According to r2SCAN meta-GGA, Ir5Ni2Y2 (#166) has a D(EF) of 0.87 per eV per atom.
According to r2SCAN meta-GGA, Sn3Au4PdSr2 (#115) has a D(EF) of 0.41 per eV per atom.
According to r²SCAN+U, Eu2CrO3 (Immm) has a D(EF) of 0.68 per eV per atom.
At the r²SCAN+U level, NbTiO4 (#65) shows a D(EF) of 0.25 per eV per atom.
According to r²SCAN+U, HgCuBa2TlO5 (#107) has a D(EF) of 0.16 per eV per atom.
According to r2SCAN meta-GGA, AlZr3Hf2 (#26) has a D(EF) of 0.99 per eV per atom.
According to r2SCAN meta-GGA, Pu5Si3 (I4/mcm) has a D(EF) of 1.06 per eV per atom.
According to r2SCAN meta-GGA, AlTi4C2Se (#187) has a D(EF) of 0.23 per eV per atom.
According to r2SCAN meta-GGA, In9Cu4Sc11 (#65) has a D(EF) of 0.55 per eV per atom.
At the r2SCAN meta-GGA level, GaCr3 (#223) shows a D(EF) of 0.41 per eV per atom.
At the r2SCAN meta-GGA level, Zn5Ir5La2 (#47) shows a D(EF) of 0.57 per eV per atom.
At the r²SCAN+rVV10 level, CdTl3Br6 (#14) shows a D(EF) of 0.36 per eV per atom.